First-principles data

With r²SCAN, we obtain for a (1 0 0)-oriented surface of cubic NiCoCr4S8 in No. 216 (Ni-terminated, with Cr2S4 beneath, from the bulk band edges) a surface electron affinity of 5.18 eV. Calculations on cubic Laves phase HfFe2 with r²SCAN yield a bulk modulus of 154 GPa. With r²SCAN, we obtain for orthorhombic indium titanate in No. 62 a rms displacement at 298 K (O, a) of 0.085 Å, a rms displacement at 298 K (O, b) of 0.075 Å and a rms displacement at 298 K (O, c) of 0.080 Å. With r2SCAN with HSE06 band edges, we obtain for crystalline Ti3ScC4 on amorphous ZrO2 with 2 O/nm² between them (remark: a learned potential made the glass; doubtful) a hole barrier of 4.327 eV. Calculations on triclinic Bi2O2(SO3) in No. 1 with r²SCAN (remark: signs depend on the cell's orientation) yield an ions' part of the Pockels coefficient (r22) of 10.1 pm/V, an ions' part of the Pockels coefficient (r31) of -9.24 pm/V, an ions' part of the Pockels coefficient (r21) of -6.53 pm/V, an ions' part of the Pockels coefficient (r11) of -5.44 pm/V, an ions' part of the Pockels coefficient (r51) of 5.07 pm/V and an ions' part of the Pockels coefficient (r61) of 3.84 pm/V. With GGA-PBEsol, we obtain for orthorhombic GaAlBAs3 in No. 20 a hole mass (harmonic mean over directions) of 0.208 m_e, a shear modulus (Hill average) of 55.90 GPa, a Young's modulus (Hill average) of 138.0 GPa, a Poisson's ratio (Hill average) of 0.234 and a Vickers hardness (empirical estimate) of 8.441 GPa. Calculations on cubic zirconium mononitride (+6.75% shear deformation between [001] and [110]) with GGA-PBEsol yield a lowest optical phonon at the zone centre (negative if imaginary) of 493.4 cm⁻¹. Calculations on tetragonal Li4NpO5 in No. 87 with PBEsol+SOC yield a largest spin moment on one atom of 0.957 μB and a largest orbital moment on one atom, in size of 0.629 μB. Calculations on Au2Tl2I3Br5 in P1 with HSE (remark: doubtful: it includes the strain energy of another functional's geometry) yield an energy of mixing from AuTlBr4 and AuTlI4 in the C2/m structure of 1.969 meV/atom. Calculations on Ba3La4O9 in R3 with r²SCAN (remark: signs depend on the cell's orientation) yield a Pockels coefficient (r11) of 3.61 pm/V, a Pockels coefficient (r33) of -2.70 pm/V, a Pockels coefficient (r22) of 1.35 pm/V, a Pockels coefficient (r13) of -0.83 pm/V, a Pockels coefficient (r51) of -0.40 pm/V and a Pockels coefficient (r41) of 0.10 pm/V. Calculations on monoclinic BiAuF8 in No. 11 with r2SCAN+rVV10 yield a shear modulus of 15.0 GPa, a Young's modulus of 40.0 GPa, a Poisson ratio of 0.33, a density of 6.62 g/cm³, a hydrostatic bulk modulus of 38.3 GPa and a universal anisotropy index of 0.36. With r²SCAN, we obtain for YAM (yttrium aluminum monoclinic) an elastic constant (C44) of 69.4 GPa, an elastic constant (C55) of 71.5 GPa, an elastic constant (C66) of 72.9 GPa, an elastic constant (C15) of 8.8 GPa, an elastic constant (C25) of -3.0 GPa and an elastic constant (C35) of 2.9 GPa. With r2SCAN+rVV10, we obtain for monolayer SnSe on Co(0001) (remark: the sheet didn't stay whole) a unrelaxed work of separation of 2.72 J/m², a work function of the contact of 5.11 eV and a change of vacuum level on adding the sheet of -0.0491 eV. Calculations on cubic barium zinc tungstate in No. 225 with r²SCAN yield an energy above hull of 0.0 meV/atom, a cohesive energy of 5.76 eV/atom, a density of 7.67 g/cm³ and a formation energy with spin-orbit coupling of -2.699 eV/atom. Calculations on cubic CrFe4Pd in No. 216 with MACE-MPA-0 (machine-learned potential) (remark: without LO-TO splitting) yield a highest zone-center phonon frequency of 291 cm-1. Calculations on Fm-3m HfN(100) on Fm-3m CaSe(100) with r2SCAN+rVV10 (remark: this method failed a lab check: work of separation) yield a work of separation of 0.687 J/m². Calculations on orthorhombic Sr2Rh5Bi4 in No. 69 with r²SCAN yield a states at Fermi level with spin-orbit coupling of 0.49 per eV per atom. With r2SCAN+rVV10, we obtain for trigonal Si2Sb2Te in No. 164 (treated as non-magnetic) a density of 5.19 g/cm³, a cohesive energy of 3.52 eV/atom and a states at Fermi level of 0.096 per eV per atom. Calculations on SeS in C2 with r²SCAN yield a powder d of 21.9 pm/V, a largest d with pump and harmonic polarised alike of 30.9 pm/V and a Miller ratio of 0.122 pm/V. With r2SCAN with HSE06's shift, we obtain for glassy ITZO (Zn:In:Sn = 36:32:32) (remark: a learned potential made the glass) a refractive index at 633 nm of 2.130. With r²SCAN, we obtain for orthorhombic La2Pd2Si3 in No. 63 an interband ε2 (0.5 eV) of 43, an interband ε2 (0.75 eV) of 31, an interband ε2 (1 eV) of 28, an interband ε2 (1.25 eV) of 28, an interband ε2 (1.5 eV) of 17 and an interband ε2 (2 eV) of 18. Calculations on monoclinic Y2Fe2Si2C in No. 12 with r²SCAN yield a field gradient Vzz (C) of -2.83 ×10²¹ V/m² and a field gradient's asymmetry (C) of 0.45. Calculations on trigonal oxygen in No. 154 with PET-OMat-S+D3(BJ) (machine-learned potential) yield a volume of 13.3 Å³/atom. Calculations on tetragonal La2Rh4AlSi3 in No. 115 with r²SCAN yield a mean Bader basin volume (La) of 20.1 Å³, a mean Bader basin volume (Rh) of 21.6 Å³, a mean Bader basin volume (Al) of 7.7 Å³ and a mean Bader basin volume (Si) of 14.5 Å³. Calculations on orthorhombic CaPdAl in No. 57 with r²SCAN yield a highest phonon energy of 44 meV. Calculations on SrAcAgS3 in Cmcm with r²SCAN yield a r2SCAN gap without the coupling of 2.42 eV. Calculations on GdRuO4 in P-1 with r²SCAN yield a bulk modulus of 165 GPa. Calculations on the oxygen self-interstitial in glassy Sc2O3 with HSE (remark: this method failed its lab check; a learned potential made the glass) yield a standard deviation over sites of the transition level above valence band (+1/0) of 0.22 eV, a standard deviation over sites of the transition level above valence band (0/-1) of 0.25 eV, a standard deviation over sites of the transition level above valence band (-1/-2) of 0.23 eV and a standard deviation over sites of the transition level above valence band (0/-2) of 0.23 eV. With r²SCAN, we obtain for Cu2HgSiTeS3 in Cm a vibrational free energy (50 K) of 34 meV/atom, a vibrational free energy (100 K) of 29 meV/atom, a vibrational free energy (200 K) of 8 meV/atom, a vibrational free energy (298 K) of -23 meV/atom, a vibrational free energy (600 K) of -162 meV/atom and a vibrational free energy (1000 K) of -403 meV/atom. Calculations on tetragonal FrEuCl3 in No. 127 with r2SCAN+rVV10 yield an energy above hull of 0.0 meV/atom, a density of 4.61 g/cm³ and a formation energy with spin-orbit coupling of -2.610 eV/atom. Calculations on orthorhombic Rb2AgSb in No. 63 with r2SCAN+D4 yield a mean electronic relative permittivity of 6.050 and a long-wavelength refractive index (mean over directions) of 2.460. With r²SCAN, we obtain for SnGeP2 in Ima2 a mean interband ε2 from 800 to 2500 nm of 9.5.